VLiHP2O7 in P-1 | r2SCAN + spin-orbit coupling | magnetic anisotropy constant 0.015 MJ/m³ | magnetic anisotropy energy 0.012 meV per magnetic atom
SrLa7 in Fm-3m | r2SCAN | field gradient Vzz (Sr) 0.00 ×10²¹ V/m²
GaZn4Ag3Sr2 in P-4m2 | r2SCAN | shear modulus 14.6 GPa | Young's modulus 40.4 GPa | Poisson ratio 0.38 | density 6.44 g/cm³ | hydrostatic bulk modulus 57.9 GPa | universal anisotropy index 1.2
MnCd2I5Cl in Cm | HSE06 | magnetic moment 0.56 μB/atom